First-principles data

Formula & Space group & System & Functional & Remark & Emission bandwidth at room temperature for hole capture by a center of charge 0 [eV] \\
\hline
Li$_7$NbO$_6$ & R3 & point defect Mg$_{\mathrm{Li}}$, 3a site at (0, 0, 0) & r2SCAN with HSE06 band edges & further charges may be stable; The perfect crystal gains by a distortion that a defect or a carrier set off in another calculation, so it is probably unstable at 0 K, and these numbers are for the undistorted form & 0.73 \\